Calculated properties

We ran r²SCAN on Hf4Ti2Al3C3 (C2/c) and found that its average Hf Bader charge is 1.56 e, its average Ti Bader charge is 1.46 e, its average Al Bader charge is -0.88 e and its average C Bader charge is -2.19 e.